DFT results

Calculations on β-LiAg in Pm-3m with DFT-r2SCAN yield a rigidity modulus of 13.1 GPa, a Young modulus of 36.0 GPa, a Poisson ratio of 0.37, a mass density of 6.14 g/cm^3, a hydrostatic bulk modulus of 46.6 GPa and a universal anisotropy index (5G_V/GR + KV/KR − 6) of 11. Experiment gives it a density of 5.99 g/cm³ (CsCl type). With PET-OMat-S (machine-learned potential), we obtain for PtNiCuAl3 in P4mm a lowest zone-centre optic mode frequency (negative when imaginary) of 83.22 1/cm. Calculations on C₈H₄CuN₂O₄ in Pnma with r2SCAN+rVV10 yield a N NQCC (absolute value) of 3.31 MHz and a max. NQR freq. (N) of 2.82 MHz. With DFT-r2SCAN, we obtain for Ca₃Pd₂Si₄ in C2/m a Ca 3d partial density of states at the Fermi level per eV per Ca atom of 0.38, a Pd 4d partial density of states at the Fermi level per eV per Pd atom of 0.30 and a Si 3p partial density of states at the Fermi level per eV per Si atom of 0.51. With DFT-r2SCAN, we obtain for Mg₄Pd₁₅Cu in P4/mmm a Pd 4d partial density of states at the Fermi level per eV per Pd atom of 1.09 and a Cu 3d partial density of states at the Fermi level per eV per Cu atom of 0.20. With DFT-HSE06, we obtain for Gd₂Ti₂O₇ pyrochlore(110) surface (outermost layer half a layer of GdTi, subsurface 2 O, from the bulk band edges) a surface ionization energy of 6.88 eV. Calculations on Cu2AgZn8 in C2/m with DFT-r2SCAN yield an electronic DOS at the Fermi energy of 0.20 per eV per atom. Calculations on glassy Sb₆Se₉₄ with r2SCAN+rVV10 (remark: a learned potential made the glass; its conductivities tend to be high) yield a Cahill-Pohl minimum thermal conductivity at 300 K of 0.24 W/m·K, a Cahill-Pohl minimum thermal conductivity at high temperature of 0.24 W/m·K, a P-wave velocity VP of 2.04 km s⁻¹ and a shear wave velocity of 1.10 km s⁻¹. Calculations on LaPtAg in Cmcm with DFT-r2SCAN yield a nearest-neighbour Pt–Pt distance of 2.82 Å, a minimum Pt–Ag interatomic distance of 2.85 Å and a minimum La–Pt interatomic distance of 2.96 Å. With r2SCAN+rVV10, we obtain for Ag2CdSiSe2S2 in C2 a Wulff shape flatness of 1.3 and an area-averaged γ of the equilibrium crystal shape (ECS) of 0.53 J/m2. With r2SCAN with HSE06's shift, we obtain for glassy (SiO₂)₀.₆₀₉(Al₂O₃)₀.₂₄₅(P₂O₅)₀.₀₇₉(ZrO₂)₀.₀₆₆ (remark: a learned potential made the glass) a calculated Tauc optical gap of 6.10 eV and a real part of the refractive index at 633 nm of 1.528. With r2SCAN with spin-orbit coupling, by independent particles and with the shift to HSE06's gap, at 589 nm, we obtain for KCaSiO₃(OH) in P2₁ (gap: HSE06, wavelength: 589, thickness: 500) a SOC-included sub-direct-gap refractive index at 589 nm of 1.63 and a SOC-included birefringence at 589 nm (if the photon energy is less than the direct gap) of 0.017. With r2SCAN+rVV10, we obtain for Zn(BF₄)₂ in C2/c an E_above_hull of 40 meV/atom, a cohesive energy (E_coh) of 4.85 eV/atom and a mass density of 3.16 g/cm^3. Calculations on Mg5Pt4Ge in P4/mmm with DFT-r2SCAN yield a number of 5d electrons per platinum atom in filled states of 9.4, an occupied Pt 5d band centre relative to EF of -3.35 eV, a number of 4s electrons per germanium atom in filled states of 1.8, an occupied Ge 4s band centre relative to EF of -8.32 eV, a number of 4p electrons per germanium atom in filled states of 3.4 and an occupied Ge 4p band centre relative to EF of -3.24 eV. With DFT-r2SCAN, we obtain for Ca₇H₁₂I₂ in P-6 an electron effective mass in the ab plane of 3.5 m₀ and an electron effective mass me* along the c direction of 2.7 m₀. With B3LYP, we obtain for Li₂Ti₃Pt₂AuAl₃ in Imm2 a magnetization M of 0.00 Bohr magnetons per atom. With MS-B86bl, we obtain for Y₂NiZn in Amm2 an average DOS within approximately ±0.2 eV of the Fermi level of 0.890 states/eV per atom and a mean Fermi velocity ⟨vF⟩ of 2.826 10⁵ m/s. Calculations on Na₄UMo₄O₁₆ in I4₁/a with r2SCAN+U yield an E_above_hull of 0.0 meV/atom and a mass density of 4.25 g/cm^3. With r2SCAN+rVV10, we obtain for a random solid solution of MgSe₀.₂₄₄S₀.₇₅₆ in F-43m a mixing energy of 4.2 meV/atom, a mixing enthalpy interaction parameter of 0.045 eV per shared site, a mass density of 2.41 g/cm^3 and an excess volume over the linear Vegard interpolation between end members of -0.1 %. Calculations on V3MoMn2 in P4/mmm with DFT-r2SCAN (remark: may be wrong, to judge by measurements) yield an antiferromagnetic ordering temperature of 2060 K, a mean-field estimate of the ordering temperature of 3190 K, a ΘCW of -5140 K, a magnon band width of 902 meV and a spin-wave velocity vsw (maximum) of 180 km s⁻¹. Calculations on Im-3m W(111) on P-3m1 AgScSe2(0001) with r2SCAN+rVV10 with HSE06 band edges (remark: this method failed a lab check: a barrier's change between two metals on one substrate) yield an n-type Schottky barrier of 0.28 eV and a p-type Schottky barrier of 1.07 eV. With r2SCAN + spin-orbit coupling, we obtain for Cs₂Ti(BO₃)₂ in R-3m a valence-band spin-splitting energy of 0.00 meV, a linear spin-splitting coefficient for holes of 0.00 eV Å, a spin splitting of the conduction band of 0.00 meV and a CB spin-splitting coefficient α of 0.00 eV Å. With r2SCAN and r2SCAN+rVV10, we obtain for zinc-blende MgSe a real part of the refractive index of 2.059. Experiment gives MgSe (rock salt, Fm-3m) a refractive index of 2.44 (at 589 nm). Calculations on CaFeSn₂O₆ in P4₂/nmc (calculated at 300 K) with r2SCAN+U yield an ω at 50% κph accumulation (100 nm grains) of 83 1/cm and an ω at 90% κph accumulation (100 nm grains) of 318 1/cm. With r2SCAN+U, we obtain for ZnMn₂O₆ in P-31m (calculated at 300 K) a median group velocity vg of the heat carriers in the direction of maximum thermal conductivity of 2.8 km s⁻¹ and a κ-weighted median phonon lifetime for transport along the most conductive direction of 5.6 ps. Calculations on Cu4HfTe4 in I-42m with r2SCAN+rVV10 yield an rms thermal displacement of Cu atoms parallel to c at 298 K of 0.113 Å, a 298 K rms displacement ⟨u_⊥c²⟩^(1/2) of copper atoms of 0.121 Å, an rms thermal displacement of Hf atoms parallel to c at 298 K of 0.076 Å, a 298 K rms displacement ⟨u_⊥c²⟩^(1/2) of hafnium atoms of 0.081 Å, an rms thermal displacement of Te atoms parallel to c at 298 K of 0.098 Å and a 298 K rms displacement ⟨u_⊥c²⟩^(1/2) of tellurium atoms of 0.099 Å. Calculations on BaMnUO6 in P312 with r2SCAN+U yield a magnetization M of 0.33 Bohr magnetons per atom. Calculations on a (001) slab of BaY₃Ru (film thickness ~13 Å, plane indexed on the ordered lattice, La replacing the outermost Ba atoms) with DFT-HSE06 (remark: doubtful) yield a WF of 3.12 eV. With r2SCAN+rVV10, we obtain for glassy (SiO₂)₀.₅₂₈(BaO)₀.₃₂₁(GeO₂)₀.₁₁₄(B₂O₃)₀.₀₃₆ (remark: a learned potential made the glass) a P-wave velocity VP of 4.38 km s⁻¹ and a shear wave velocity of 2.41 km s⁻¹. Calculations on Cs4SnSiSe6 in Cm with r2SCAN+rVV10 yield a calculated lowest direct energy gap with spin–orbit effects of 2.18 eV. With r2SCAN + spin-orbit coupling, we obtain for Mn(SeO4)2 in C2/m a magnetocrystalline anisotropy coefficient of 0.13 MJ/m³ and a MAE of 0.12 meV per magnetic atom. Calculations on Sc₃MgIn₄ in I4/mmm with DFT-r2SCAN yield an absorptive part ε2 of the interband dielectric function averaged from 800 to 2500 nm of 30.